r2SCAN+U+rVV10 gives monoclinic MnBr<sub>2</sub>·2H<sub>2</sub>O in C2/m a mean Mn spin moment together with the spin it induces in its surroundings of 5 Bohr magnetons. r2SCAN gives hexagonal V<sub>2</sub>CSb in P6<sub>3</sub>/mmc (remark: The state that began with all its spins parallel has moments of quite other sizes, and lies 24 meV per spin above this order in r2SCAN, which is far less than in the model. So its spins don't follow the model, and none of these values can be relied on) a mean V spin moment together with the spin it induces in its surroundings of 0.79 Bohr magnetons. r2SCAN gives SrCaCuO2Br2 in I4mm a mean Cu spin moment together with the spin it induces in its surroundings of 0.63 Bohr magnetons. r2SCAN gives AgSiF6 in #2 a mean Ag spin moment together with the spin it induces in its surroundings of 1 Bohr magnetons. r2SCAN predicts that hexagonal close-packed Pd has a mean Pd spin moment together with the spin it induces in its surroundings of 0.42 Bohr magnetons. r2SCAN gives tetragonal ZnIrTaO<sub>6</sub> in P4<sub>2</sub>nm a mean Ir spin moment together with the spin it induces in its surroundings of 1.82 Bohr magnetons. r2SCAN predicts that cubic LiCa<sub>2</sub>CoH<sub>6</sub> in Fm-3m has a mean Co spin moment together with the spin it induces in its surroundings of 1.89 Bohr magnetons. r2SCAN predicts that tetragonal Ba<sub>3</sub>Ru<sub>2</sub>O<sub>7</sub> in I4/mmm has a mean Ru spin moment together with the spin it induces in its surroundings of 2.07 Bohr magnetons. r2SCAN+U+rVV10 predicts that monoclinic FeHCl<sub>4</sub> in P2<sub>1</sub>/m has a mean Fe spin moment together with the spin it induces in its surroundings of 5 Bohr magnetons. r2SCAN+rVV10 predicts that KCrGeSe3 in P21/m has a mean Cr spin moment together with the spin it induces in its surroundings of 3 Bohr magnetons. r2SCAN gives orthorhombic LaMnSi<sub>2</sub> in Pnma a mean Mn spin moment together with the spin it induces in its surroundings of 3.4 Bohr magnetons. r2SCAN+U predicts that α-VO(TeO<sub>3</sub>) has a mean V spin moment together with the spin it induces in its surroundings of 1 Bohr magnetons. r2SCAN predicts that NiTeSe4 in C2/m has a mean Ni spin moment together with the spin it induces in its surroundings of 0.27 Bohr magnetons. r2SCAN gives monoclinic Li<sub>3</sub>IrO<sub>4</sub> in C2/m a mean Ir spin moment together with the spin it induces in its surroundings of 2 Bohr magnetons.